DFT results

With r2SCAN+rVV10, we obtain for Aea2 Si2CN4(100) on I-42d CuInTe2(110) a work per unit area to separate the interface into two free surfaces of 0.729 J m⁻², a d_min (film–substrate) of 2.09 Å and an interface dipole potential of 0.739 eV.
Calculations on Pm3̄m YMg(111) deposited on R3̄m B₆O(0001) with r2SCAN+rVV10 (remark: this method failed a lab check: work of separation) yield a work per unit area to separate the interface into two free surfaces of 3.97 J m⁻².
Calculations on P2/c InNbO₄(110) deposited on Fm3̄m PbS(110) with r2SCAN+rVV10 yield a work per unit area to separate the interface into two free surfaces of 0.62 J m⁻², a d_min (film–substrate) of 2.36 Å and an interface dipole potential of 0.41 eV.
With r2SCAN+rVV10, we obtain for the Pb(111)–La₂SiO₅(100) interface (remark: this method failed a lab check: a work of adhesion's change between two substrates) a reversible work per unit area to separate the interface into two free surfaces of 0.61 J m⁻², a W_adh (upper limit 2 × metal surface energy) of 0.61 J m⁻² and a contact angle θ of 72 deg.